First-principles data

Compound	Space group	Functional	Result
ZnHg4STe4	Cm	Stillinger-Weber (force field)	volume of the unit cell 611.6 Å³; number of formula units Z 2
Ga6NPAs4	Pm	MACE-MPA-0 (machine-learned potential)	cell volume (Z = 1) 251.6 Å³
LuRu2In	Fm-3m	r2SCAN	volume of the unit cell (Z = 4) 277.4 Å³
CdBeSe2	I-42d	PBEsol	cell volume 346.6 Å³; number of atoms in the cell 16
Ta3W2Mo	Cmmm	PBEsol	cell volume 197.6 Å³; number of formula units Z 2; volume per atom 16.46 Å³
VCuAgF8	P-1	r²SCAN+U	cell volume (Z = 1) 149.2 Å³
ZnIn2Se2Te2	C2	PBEsol	cell volume (Z = 2) 417.3 Å³; volume per atom 29.80 Å³
ZnGa2Ni3	P-3m1	PBEsol	conventional cell volume (Z = 1) 70.40 Å³; volume per atom 11.73 Å³
ZrRa2O4	I4/mmm	PBEsol	volume of the unit cell 244.4 Å³; number of atoms in the cell 14; volume per atom 17.46 Å³
ZrTi3Fe4	P4/mmm	r2SCAN	unit cell volume 115.0 Å³; number of atoms in the cell 8
BiSbTe3	Pnma	HSE06+D3	unit cell volume 624.0 Å³; number of formula units Z 4
Ni3RuSi8	R-3m	PBE	unit cell volume (hexagonal axes) 498.3 Å³; number of formula units Z 3
SrAg2Ga3	P6/mmm	PET-OMat-S (machine-learned potential)	conventional cell volume 126.1 Å³; number of formula units Z 1
TlK2Br3	Immm	MACE-MPA-0 (machine-learned potential)	unit cell volume (12 atoms) 457.5 Å³; volume per atom 38.12 Å³
CuPt-ordered InP0.5As0.5	-	MACE-MPA-0 (machine-learned potential)	unit cell volume (hexagonal axes, 12 atoms) 337.1 Å³
Mg3NF3	Pmmm	HSE06	volume of the unit cell (7 atoms) 77.14 Å³